First-principles data

DFT (r2SCAN) predicts that ScAl4N5 (R3m) has a volume of the unit cell (hexagonal axes) of 324.0 Å³ and a number of formula units Z of 3.

r²SCAN+rVV10 gives Rh2Al2Bi (P-3m1) a volume of the unit cell (Z = 16) of 1410 Å³.